Formula	Symmetry	System	Method	Longest distance from Sn to its first shell of neighbours [Å]	Change in volume [%]
K$_{3}$AuSn$_{4}$	Pmmn	external pressure of 3 GPa	HSE06	3.135	-13.37